formula & space group & case & functional & remark & electronic specific heat coefficient [mJ/(mol K²)] \\
\hline
HfTiSSe₂Te & Pm, monoclinic & applied [001]–[010] shear of +2.25% & PBEsol+DMFT & doubtful: the cells may differ in a second way, such as a distortion that only some of them made, so their differences needn't come from the stated change & 1.434 \\
Pt₂Co & I4/mmm, tetragonal & - & PBEsol+DMFT & - & 45.90 \\
RuNi₂Cu & R3m, rhombohedral & - & PBEsol+DMFT & - & 21.416 \\
Sn₃VS₂Se₆ & P3m1, trigonal & - & PBEsol+DMFT & - & 80.06 \\
V₂Se₃ & R-3c, rhombohedral & - & PBEsol+DMFT & not the ground state & 23.085 \\
SrRu2BGe2 & P4/mmm & - & PBEsol+DMFT & - & 5.934 \\
Nb6InSn & Pm-3 & - & PBEsol+DMFT & - & 42.136 \\
DyRuAsO & P4/nmm, tetragonal & - & PBEsol+DMFT & - & 2.636 \\
TaTiMn & Imma, orthorhombic & - & PBEsol+DMFT & - & 6.654 \\
Co₂Ni₂Cu₃ & Imm2, orthorhombic & - & PBEsol+DMFT & - & 120.19 \\
Nd2Rh2Al & Immm & at 5 GPa & PBEsol+DMFT & - & 6.280 \\
Zr2Ti2VN5 & I4mm & (110) surface, 4.4 Å film & PBEsol+DMFT & - & 20.90 \\
ZrNb₂W₃ & P4/mmm, tetragonal & - & PBEsol+DMFT & - & 14.184 \\
Ta₂NbN₃ & Amm2, orthorhombic & - & PBEsol+DMFT & - & 0.474 \\
V₆Ga₂C & I4/mmm, tetragonal & (101) slab, 4.4 Å thin film & PBEsol+DMFT & - & 39.609 \\
Ta₃Co₂Cu & P-3m1, trigonal & - & PBEsol+DMFT & - & 11.754 \\